Computed values

According to r2SCAN with HSE06 band edges, a film of Pt₃In on SiGe(100) (remark: this method failed its lab check) has an electron barrier height of 0.87 eV and a hole barrier height of 0.16 eV.